First-principles data

crystal; space group; case; theory; remark; result
SrSn2Te3; P-3m1; -; r²SCAN+rVV10 and r²SCAN; -; "Fröhlich coupling constant α for electrons 0.810; electron polaron binding energy Ep 12 meV; electron polaron effective mass 0.23 m_0; hole–LO-phonon Fröhlich coupling αh 0.735; polaronic binding energy of a hole 11 meV; polaron-renormalized hole effective mass 0.19 m_0"
ZrTaP; Pnma; -; r2SCAN meta-GGA; -; "elastic constant C11 323 GPa; elastic constant C12 155 GPa; elastic constant C13 92.0 GPa; elastic constant C22 293 GPa; elastic constant C23 126 GPa; elastic constant C33 345 GPa"
ScPdGa; Cmcm; -; OFR2; -; theoretical bandgap 0.00 eV
Hf2Ag; I4/mmm; -; r2SCAN meta-GGA; -; avg. Im ε_inter for λ from 800 to 2500 nm 30
SrGaTaO5; C2/c; -; r2SCAN meta-GGA; -; "effective hole mass mh parallel to [101] 2.1 m_0; hole mass mh at 4 degrees from [10−1] 2.9 m_0; hole effective mass along [010] 8.3 m_0"
IrSi; P4/nmm; -; MS2; -; average DOS within approximately ±0.2 eV of the Fermi level 0.657 states/eV per atom
2H-AgNiO2; P63/mmc; -; HSE06 hybrid DFT; -; theoretical energy gap for one spin direction 3.29 eV
Y10Sn4C3; I4/mmm; -; r2SCAN meta-GGA; -; "reflectance at 450 nm 40 %; reflectance at 550 nm 44 %; reflectance at 633 nm 45 %; reflectance at 650 nm 45 %"
WO(P2O7); C2/m; -; r²SCAN+rVV10; -; bulk modulus B 65 GPa
Au6In3Sb2; P21/c; (001) surface, 4.9 Å film; DFT (PBEsol); -; "mean nearest-neighbour (NN) spacing 2.700 Å; extent of the slab's atomic coordinates along the surface normal 3.552 Å; min. internuclear distance 2.631 Å"
LaY9Sc2; P4/mmm; -; r2SCAN meta-GGA; -; maximum sphere-projected spin moment 0.39 Bohr magnetons
CaNpTiO6; P-31c; -; HSE06 hybrid DFT; -; theoretical minimum vertical gap between the valence and conduction bands 3.75 eV
Bi3InS6; P21/m; -; r²SCAN+rVV10; -; "density of states effective mass of holes 0.75 m_0; 300 K effective density of valence-band states NV 1.6e+19 cm⁻³; energy spacing of the two uppermost valence bands 0.84 eV"
K2MnAuBr6; I4/m; -; r²SCAN + SOC; -; spin magnetization 0.16 T
ZrTaSe4; C2/m; -; r²SCAN+rVV10; metallic, and in good metals electrons carry most of the heat; "Pugh's ratio B/G 1.43; longitudinal speed of sound 3.33 km/s; sound velocity vT (shear mode) 2.01 km/s; vm 2.22 km/s; Debye temp. 230 K; glass limit of κ_lat 0.50 W/mK"
CaMg7Al5; Imm2; -; r2SCAN meta-GGA; -; bulk modulus B 52 GPa
Ba3Si23; Pm-3n; -; r2SCAN meta-GGA; -; "Si–Si nearest-neighbor distance 2.34 Å; minimum Ba–Si interatomic distance 3.49 Å"
IrPt2Zn8; Immm; -; r2SCAN meta-GGA; -; "orbital-resolved DOS at EF for Ir 5d (eV⁻¹ per Ir atom) 0.52; orbital-resolved DOS at EF for Pt 5d (eV⁻¹ per Pt atom) 0.19; orbital-resolved DOS at EF for Zn 3d (eV⁻¹ per Zn atom) 0.008"
Ba5P2O2; Ima2; 300 K; r²SCAN+rVV10; -; "force from third-order IFCs as % of that from second-order IFCs at classical thermal displacements 20; % of heat-carrying phonon scattering from 4ph processes 19; coherence contribution to lattice thermal conductivity in percent 36"
MoPd2; Cmcm; (100) surface plane, slab thickness = 16.4 Å; vdW-DF3-opt1; -; WF 5.28 eV
YFe9Al2; P4/mbm; -; r2SCAN meta-GGA; -; "average partial charge on yttrium by Bader partitioning 1.67 e; average partial charge on iron by Bader partitioning -0.38 e; average partial charge on aluminum by Bader partitioning 0.86 e"
BaSrPdPt; Amm2; -; r2SCAN meta-GGA; -; "absorption cross section per unit volume of a small sphere in water from 400 to 700 nm 17 μm²/μm³; absorption cross section per unit volume of a small sphere in water from 700 to 1350 nm 6.4 μm²/μm³"
BaAu2O4; I41/a; temperature: 300; DFT (PBEsol); -; "lattice thermal conductivity along the most conductive direction at 300 K from the Boltzmann transport equation with PBEsol 11.92 W/mK; average lattice thermal conductivity of the isotopically pure crystal at 300 K (BTE, PBEsol) 10.38 W/mK; τ_4ph⁻¹/τ_tot⁻¹ of heat-carrying modes (300 K, BTE, PBEsol) 5.6 %; phonon mean free path at 50% cumulative lattice thermal conductivity at 300 K (BTE, PBEsol) 79.2 nm; a-axis lattice thermal conductivity at 300 K (BTE, PBEsol) 9.57 W/mK; lattice thermal conductivity along the b axis at 300 K from the Boltzmann transport equation with PBEsol 9.57 W/mK"
Bi3SBr7; P3m1; -; r²SCAN+rVV10 shifted to the HSE06 gap; -; "direct absorption onset at α = 1 μm⁻¹ 3.22 eV; theoretical optical absorption onset relative to Eg 0.25 eV; direct absorption onset at α = 10 μm⁻¹ 3.50 eV; α at 589 nm (direct transitions only) 0.00 per μm; theoretical maximum power conversion efficiency of a 0.5 μm thick solar cell from direct absorption 2.5 %"